Calculated properties

| crystal | symmetry | case | method | remark | result |
|---|---|---|---|---|---|
| LiY4BiS8 | R3m | - | r2SCAN+rVV10 | - | m_e* 0.70 m₀ |
| ScNiGa2 | Cmcm | - | PBEsol+DMFT at 600 K with a fixed double counting | - | spectral weight on magnetic ions normalised to the total at the poorer edge of the DMFT energy gap, assigned 0 if there is no gap or a broad band sets it 0.00 % |
| BaSbAs | Amm2 | P = 4.5 GPa | PET-MAD-S 1.6 (machine-learned potential) | - | average volume per atom 29 Å^3/atom |
| Zr2CdAl | P4/mmm | (221) surface | DFT-r2SCAN | - | surface energy σ 1.7 J m⁻² |
| Sr2Ag2AsPO8 | Amm2 | - | DFT-HSE06 | - | ΔH_f -2.0 eV atom⁻¹ |
| Bi4Sb2SeTe8 | Cm | sheet, 2 layers | HSE06+D3(BJ) | doubtful | CBM depth below vacuum 4.5 eV |
| Li4MnSnW2O12 | P1 | - | r2SCAN+U | - | average volume per atom 10 Å^3/atom |
| ZnGeAsP | Cc | (010) surface, ending in ZnGeAsP over ZnGeAsP | DFT-r2SCAN | - | Δz of surface Zn (positive away from the slab center) -0.37 Å; Δz of surface As (positive away from the slab center) 0.13 Å; Δz of surface P (positive away from the slab center) 0.30 Å; Δz of surface Ge (positive away from the slab center) -0.45 Å |
| NaSn2Sb2 | R-3m | - | r2SCAN+rVV10 | - | mean net atomic charge of Na from Bader analysis 0.83 e; mean net atomic charge of Sn from Bader analysis 0.29 e; mean net atomic charge of Sb from Bader analysis -0.70 e |
| Ca8N4Se | F-43m | - | DFT-r2SCAN | - | mean longitudinal optical phonon energy 44 meV |
| Al3BN4 | Cm | hole transport | r2SCAN + SOC | - | S at carrier concentration 1e+18 cm⁻³ and T = 900 K 813 uV/K; S at carrier concentration 1e+19 cm⁻³ and T = 900 K 615 uV/K; S at carrier concentration 1e+20 cm⁻³ and T = 900 K 418 uV/K; S at carrier concentration 1e+21 cm⁻³ and T = 900 K 234 uV/K |
| SrI2 | Pbca | - | r2SCAN+rVV10 | - | mean net atomic charge of Sr from Bader analysis 1.56 e; mean net atomic charge of I from Bader analysis -0.78 e |
| LaLuSc2Se6 | P3m1 | -4.5% uniaxial strain along [1-100] | rev-vdW-DF2 | - | calculated bandgap energy 1.1 eV |
| LaCuHf2N4 | Cmcm | Al at the Hf position | r2SCAN with HSE06 band edges | - | trap level E_t − E_v (-/0) 0.00 eV; trap depth E_c − E_t (-/0) 1.00 eV |
| Fe7Mn3 | P3m1 | - | PBEsol+DMFT | doubtful: the result may owe much to the strain of another method's geometry | maximum dynamically screened moment of a d shell in the paramagnetic state 0.371 μB; largest instantaneous d-electron local moment 2.067 μB; quasiparticle mass enhancement 1/Z 1.523 |
| TiPt3Cu2 | Cmmm | - | rev-vdW-DF2 | doubtful: it includes the strain energy of another functional's geometry | ΔH_f -0.6 eV atom⁻¹ |
| HfCoRhSn | F-43m | - | DFT-r2SCAN | - | real part of the dielectric constant at a wavelength of 633 nm 22; optical dielectric constant (imaginary part, 633 nm) 19 |
| GaAl2As2Sb | I-4m2 | - | DFT-r2SCAN | doubtful: the result may have an error that comes from the set-up or the analysis | lowest q = 0 optical phonon frequency ν_opt (minus sign if imaginary) 72.21 1/cm |
| LiBiCu2O4 | P4/nmm | - | r2SCAN+U | - | energy above the convex hull 14 meV/atom; mass density 6.72 g/cm³; SOC-corrected formation energy -1.191 eV atom⁻¹ |
| MgGa2O4 | P4122 | vacant Ga site, site multiplicity 4, Wyckoff letter b, coordinates 0.5, 0.24, 0 | r2SCAN with HSE06 band edges | - | trap level E_t − E_v (3-/2-) 3.24 eV; trap depth E_c − E_t (3-/2-) 1.52 eV |
| Fr2GeS4 | C2/m | - | r2SCAN+rVV10 | - | ΔH_f -1.0 eV atom⁻¹ |
| AgMnO2 | Cmcm | - | r2SCAN+U | - | EFG tensor eigenvalue V_zz for Ag -18.1 ×10²¹ V/m²; Ag quadrupolar asymmetry parameter η_Q 0.01; EFG tensor eigenvalue V_zz for Mn 2.67 ×10²¹ V/m²; Mn quadrupolar asymmetry parameter η_Q 0.25; Mn quadrupolar coupling magnitude 21.3 MHz; highest ν_NQR(Mn) 6.31 MHz |
| IrCoGeO6 | P-31m | - | MACE-MPA-0 (machine-learned potential) | - | K_0 114 GPa |
| CdIn2TiO6 | R3 | - | DFT-HSE06 | - | calculated bandgap energy 3.6 eV |